We ran r2SCAN on orthorhombic MnReGe₃ [Pnc2] and found that its total magnetic moment is 2.0 μB/formula unit.

We ran r2SCAN+rVV10 on Nb4P3N [P63/mmc] and found that its total spin moment is 0.00 μB per formula unit.

We ran r2SCAN on monoclinic GeSi₇C₈ [C2] and found that its total spin moment is 0.00 μB per formula unit.

We ran r2SCAN on monoclinic HfGa₂ZnS₆ [C2/m] and found that its magnetic moment is 0.00 μB/formula unit.

When orthorhombic gadolinium monosilicide [Pnma] is calculated with PBE (remark: in its own antiferromagnetic order), the magnetic moment per formula unit is 0.00 μB.

We ran r2SCAN+rVV10 on monoclinic USrBr₆ [C2/c] and found that its magnetic moment per formula unit is 2.0 μB.

When cubic Mg₈B₁₂O₂₅Te [P4̄3m] is calculated with r2SCAN, the total spin moment is 0.00 μB per formula unit.

We ran r2SCAN+rVV10 on monoclinic Nb₁₀C₇ [C2/m] and found that its net magnetic moment is 0.00 μB per formula unit.

When hexagonal Sc₄Sb₃Te [P6₃/mmc] is calculated with r2SCAN+rVV10, the net magnetisation per formula unit is 0.00 μB.

When Ba4NpSe6 [R-3c] is calculated with r2SCAN+rVV10, the net magnetic moment is 3.00 μB/formula unit.

We ran HSE06 on monoclinic Ni₄CaSrF₁₂ [C2/m] (remark: another spin order may be lower) and found that its magnetic moment per formula unit is 8.00 μB.

We ran r2SCAN on triclinic CrLi₁₀Si₃O₁₄ [P1] and found that its total magnetic moment is 0.00 μB per formula unit.